Q: What does SOGGA give for Cr3Hf2Si (P63/mmc, no. 194)?
A: The D(E) averaged from about 0.4 eV below to about 0.4 eV above E_F is 0.922 states/eV per atom.

Q: What does r2SCAN+U, at the ground state's structure give for Ca2P2Se6 (P21/c)?
A: The Ce(III) 5d level depth below E_C (est.) is 0.55 eV.

Q: What does r2SCAN+rVV10 shifted to the HSE06 gap give for C17H15NO4S (P-1, no. 2)?
A: The photon energy at which the direct absorption coefficient reaches 1 μm⁻¹ is 3.88 eV, the computed energy difference ΔE (absorption onset minus band gap) is 0.11 eV, the photon energy at which the direct absorption coefficient reaches 10 μm⁻¹ is 4.25 eV, the α at 589 nm (direct transitions only) is 0.00 per μm and the theoretical maximum power conversion efficiency of a 0.5 μm thick solar cell from direct absorption is 0.1 %.

Q: What does DFT-LDA give for Ca6SnO8 (Fm-3m)?
A: The harmonic average of the effective mass of holes over crystal directions is 0.962 m0, the Voigt–Reuss–Hill shear modulus is 76.03 GPa, the Young's modulus (Voigt–Reuss–Hill average) is 187.7 GPa, the elastic constant C11 is 229.8 GPa and the elastic constant C12 is 62.02 GPa.